{"compound": "GeI4 (germanium tetraiodide)", "space_group": "P-43m", "method": "r2SCAN+D3(BJ)", "remark": "doubtful", "volume of the conventional unit cell (5 atoms) [Å³]": 226.1}
{"compound": "AlIn3Se4", "space_group": "Cm", "method": "DFT (LDA)", "volume of the conventional unit cell [Å³]": 439.3, "number of formula units Z": 2}
{"compound": "AuCrTe2", "space_group": "P-3m1", "method": "PET-OMat-S (machine-learned potential)", "volume of the conventional unit cell (Z = 1) [Å³]": 94.82}
{"compound": "Rh (rhodium)", "method": "DFT (PBE)", "volume of the conventional unit cell [Å³]": 56.29, "number of atoms in the cell": 4}
{"compound": "ZrTaNbVC4", "space_group": "R3m", "method": "SevenNet-0 (machine-learned potential)", "volume of the conventional unit cell (hexagonal axes) [Å³]": 268.3, "number of formula units Z": 3}
{"compound": "CrBO3 (chromium borate)", "space_group": "R-3c", "method": "DFT (r2SCAN)", "volume of the conventional unit cell (hexagonal axes, 30 atoms) [Å³]": 259.2, "volume per atom [Å³]": 8.640}
{"compound": "Al9SrY2", "space_group": "R-3m", "method": "SevenNet-l3i5 (machine-learned potential)", "volume of the conventional unit cell (hexagonal axes, 36 atoms) [Å³]": 740.3}
{"compound": "MoN4W", "space_group": "Pmm2", "method": "MS1", "volume of the conventional unit cell (6 atoms) [Å³]": 57.27}